Formula	Symmetry	Theory	P-type doping limit above the valence-band top [eV]	N-type doping limit below the conduction-band bottom [eV]	Lower doping limit [eV]
Al2Si34C35O	Pmm2	the study of doping limits (r²SCAN, against HSE06's band edges)	0.76	0.90	0.76